DFT results

WFe2Rh5 (I4/mmm) | DFT-r2SCAN | energy above the convex hull 70 meV per atom | E_coh 5.75 eV atom⁻¹ | N(EF) 0.56 per eV per atom | bare electronic specific heat coefficient γ 10.56 mJ/(mol K²) | mass density 12.35 g/cm^3 | ΔHf (incl. SOC) -0.183 eV atom⁻¹